Calculated properties

With SevenNet-0 (machine-learned potential), we obtain for Y2ZnGeN4 in I-42m, no. 121 a cell volume of 244.2 Å³, a number of formula units Z of 2 and a volume per atom of 15.26 Å³.

Calculations on ScNi3Al9 in R32 with r2SCAN yield a volume of the unit cell (hexagonal axes) of 1204 Å³, a number of atoms in the cell of 78 and a volume per atom of 15.44 Å³.

With r2SCAN, we obtain for wolframite-type MgWO4 in P2/c a unit cell volume (12 atoms) of 131.2 Å³.

With r2SCAN, we obtain for delta′-niobium(III) nitride a unit cell volume of 42.61 Å³ and a number of atoms in the cell of 4.

Calculations on MgScIr4 in F-43m with LDA yield a unit cell volume of 381.6 Å³ and a number of atoms in the cell of 24.

Calculations on Al7Pt in Fmmm, no. 69 with r2SCAN yield a unit cell volume (Z = 4) of 491.9 Å³ and a volume per atom of 15.37 Å³.

Calculations on HgMg3S3Te in R3m with PBEsol yield a unit cell volume (hexagonal axes, 24 atoms) of 610.3 Å³.

With LDA, we obtain for zinc-blende stannous telluride a volume of the conventional unit cell (8 atoms) of 345.6 Å³ and a volume per atom of 43.20 Å³.

Calculations on ordered In0.5Al0.5P0.5Sb0.5 in Pmm2, no. 25 with LAK yield a cell volume (4 atoms) of 113.4 Å³.

Calculations on ordered Mg0.8Zn0.2Se in R3m, no. 160 with vdW-DF2 yield a volume of the conventional unit cell (hexagonal axes) of 820.8 Å³ and a number of atoms in the cell of 30.

Calculations on Ca4Sr2SeTe5 in C2/m, no. 12 with PET-OMAD-S+D3(BJ) (machine-learned potential) yield a cell volume V (24 atoms) of 723.6 Å³ and a volume per atom of 30.15 Å³.

Calculations on BiSb2AsSeTe5 in Cm, no. 8 with PET-MAD-S 1.6+D3(BJ) (machine-learned potential) yield a volume of the conventional unit cell (20 atoms) of 626.6 Å³.

With LDA, we obtain for Tl4O4Cl2IBr in Fmm2, no. 42 a unit-cell volume of 1058 Å³ and a number of formula units Z of 4.

With BLYP, we obtain for hexagonal rhenium diboride a unit cell volume (6 atoms) of 56.76 Å³.

Calculations on Zn2NiIr2FeTa2 in P-4m2, no. 115 with PBEsol yield a unit cell volume of 110.1 Å³ and a number of atoms in the cell of 8.

With PBEsol, we obtain for Zn2Cd3BeS6 in P3m1, no. 156 a cell volume V (Z = 1) of 252.7 Å³.

With r2SCAN, we obtain for Al6IrRh5 in Cmmm, no. 65 a volume of the conventional unit cell of 317.8 Å³ and a number of formula units Z of 2.

With SevenNet-l3i5 (machine-learned potential), we obtain for InScLiCa in F-43m, no. 216 a cell volume V (Z = 4) of 400.7 Å³.

With HSE06, we obtain for Au2Zr in I4/mmm, no. 139 a conventional cell volume (6 atoms) of 111.8 Å³.

Calculations on L12 PbPt3 in Pm-3m, no. 221 with PBEsol yield a cell volume (Z = 1) of 67.34 Å³.

With PBEsol, we obtain for Sc2Be3Si6O18 in P6/mcc, no. 192 a cell volume of 729.6 Å³ and a number of atoms in the cell of 58.

With MACE-MPA-0 (machine-learned potential), we obtain for BiBa2PO2Te3 in Cm, no. 8 a volume of the unit cell of 563.0 Å³ and a number of atoms in the cell of 18.

With r2SCAN+rVV10, we obtain for ordered W0.5Mo0.5N in Pmm2, no. 25 a unit cell volume of 40.59 Å³, a number of atoms in the cell of 4 and a volume per atom of 10.15 Å³.

With r2SCAN, we obtain for Nb2TiO6 in P321, no. 150 a unit-cell volume (27 atoms) of 303.2 Å³.

Calculations on NbHf3C4 in Pm-3m, no. 221 with r2SCAN yield a cell volume (8 atoms) of 97.09 Å³.

Calculations on lithium zinc phosphide in P4/nmm, no. 129 with PET-OMat-S (machine-learned potential) yield a unit cell volume (Z = 2) of 97.16 Å³ and a volume per atom of 16.19 Å³.

Calculations on HfCrO5 in P4/n, no. 85 with r2SCAN+rVV10 yield a volume of the unit cell (Z = 2) of 184.7 Å³ and a volume per atom of 13.19 Å³.

With optB86b-vdW, we obtain for monoclinic hafnium(IV) oxide a unit cell volume of 138.5 Å³, a number of formula units Z of 4 and a volume per atom of 11.54 Å³.

Calculations on Rh2Ti2La in I4/mmm, no. 139 with PET-OMAD-S (machine-learned potential) yield a unit cell volume (Z = 2) of 193.9 Å³ and a volume per atom of 19.39 Å³.

With PET-MAD-S 1.6 (machine-learned potential), we obtain for MoWTa in Fmm2, no. 42 a unit cell volume of 197.7 Å³ and a number of atoms in the cell of 12.

With r2SCAN+rVV10, we obtain for Sr2IrO5 in Pnma a unit cell volume (32 atoms) of 426.2 Å³.

Calculations on ordered CsCaP0.5As0.5 in P21/m, no. 11 with r2SCAN yield a cell volume V (12 atoms) of 433.6 Å³.